DFT results

At the r2SCAN+rVV10 level, TlBiSe4 (thallium bismuth selenide) [P4/nbm] shows an atomic volume of 27.5 Å³ per atom.